crystal; space group; functional; remark; result
Y2Hf2O7; Ama2; HSE; -; net moment per formula unit 0.00 μB
NbVAu8; Cmmm; HSE; another spin order may be lower; net moment per formula unit 1.19 μB
Sc3Ag3VTe8; R-3m; HISS; another spin order may be lower; net moment per formula unit 2.68 μB
TiAgAu; I4mm; HSE; another spin order may be lower; total spin moment 0.66 μB/formula unit
Mn3Fe8Si5; Pm-3m; r²SCAN; -; total spin moment 0.00 μB/formula unit
NaLiPdF5; C2/c; r²SCAN; -; total magnetic moment per formula unit 0.00 Bohr magnetons
RuCo2Cu; C2/m; GGA-PBEsol; not the ground state; total magnetic moment per formula unit 2.51 Bohr magnetons
Al2Rh2Ni3Ag; P-4m2; r²SCAN; another spin order may be lower; total spin moment 1.62 μB/formula unit
NaAlC4; P42/nnm; r²SCAN; -; total magnetic moment 0.00 μB/formula unit
B6P; Pmna; r²SCAN; -; magnetic moment per formula unit 0.00 μB
KLa2FeO4; P-3m1; r2SCAN+U; -; net magnetic moment 0.00 μB per formula unit
Rb3SmP2S8; P21; r2SCAN+rVV10; 4f moments left out; magnetic moment per formula unit 0.00 μB